DFT results

Calculations on Fe₂Ge₂Sc (space group Pbcm) with r2SCAN yield a nearest-neighbour bond length d(Fe–Ge) of 2.32 Å and a nearest-neighbour bond length d(Sc–Ge) of 2.84 Å.

With r2SCAN, we obtain for Ni₈Sn₂Zn (space group Immm) a nearest-neighbour bond length d(Ni–Zn) of 2.44 Å, a dNN(Ni–Ni) of 2.46 Å and a nearest-neighbour bond length d(Ni–Sn) of 2.55 Å.

With r2SCAN, we obtain for Au₅HfPd₄ (space group P1̄) a nearest-neighbour bond length d(Hf–Pd) of 2.76 Å, a nearest-neighbour bond length d(Pd–Au) of 2.81 Å and a dNN(Au–Au) of 2.84 Å.

Calculations on Hf₂Ru₃Zr (space group P4/mmm) with r2SCAN yield a nearest-neighbour bond length d(Hf–Ru) of 2.80 Å and a nearest-neighbour bond length d(Zr–Ru) of 2.82 Å.

With r2SCAN, we obtain for Ag₂O₄Pu (space group P2/m) a nearest-neighbour bond length d(Pu–O) of 1.76 Å and a nearest-neighbour bond length d(Ag–O) of 2.08 Å.

Calculations on AgCo₂Sc₅ (space group I4/mcm) with r2SCAN yield a nearest-neighbour bond length d(Sc–Co) of 2.64 Å and a nearest-neighbour bond length d(Sc–Ag) of 2.98 Å.

Calculations on EuNaP₂Pt₂ (space group P6₃/mmc) with r2SCAN yield a nearest-neighbour bond length d(Pt–P) of 2.32 Å, a nearest-neighbour bond length d(Eu–P) of 3.11 Å and a nearest-neighbour bond length d(Na–Pt) of 3.17 Å.

Calculations on LiO₂RbSn (space group C2/m) with r²SCAN+rVV10 yield a nearest-neighbour bond length d(Li–O) of 1.89 Å, a nearest-neighbour bond length d(Sn–O) of 2.02 Å and a nearest-neighbour bond length d(Rb–O) of 2.86 Å.